| Compound | Symmetry | Theory | Result |
|---|---|---|---|
| SnBr₂I₂ | C2/c | PET-OMAD-S+D3(BJ) (machine-learned potential) | unit cell volume (20 atoms) 709.4 Å³ |
| Ba₄HfO₆ | R3̄c | r²SCAN0 | unit cell volume (hexagonal axes) 1194 Å³; number of atoms in the cell 66 |